Computed values

Task: estimate the AM05 result for NaPbCoH6 [F-43m].
Answer: unit cell volume (36 atoms) 370.3 Å³